DFT results

CdS in P63/mmc by r²SCAN => volume of the unit cell (4 atoms) 82.62 Å³
Co3Ni3Ge2Si4 in Pm by MACE-MPA-0 (machine-learned potential) => volume of the unit cell (Z = 1) 143.1 Å³, volume per atom 11.93 Å³
LaY3Sb2Se2 in Pm by PBEsol => volume of the unit cell (8 atoms) 215.6 Å³
Si3C2Ge in P2_1 by MACE-MPA-0 (machine-learned potential) => volume of the unit cell 160.6 Å³, number of formula units Z 2
InFeSe2 in I4/mcm by MACE-MPA-0 (machine-learned potential) => volume of the unit cell (Z = 4) 384.5 Å³
B2 TiOs in Pm-3m by PBEsol => volume of the unit cell (2 atoms) 28.69 Å³
NaLi6IrO6 in C2/m by r²SCAN => volume of the unit cell (Z = 2) 257.9 Å³, volume per atom 9.210 Å³
rock salt GaP in Fm-3m by PBEsol => volume of the unit cell 134.2 Å³, number of formula units Z 4, volume per atom 16.78 Å³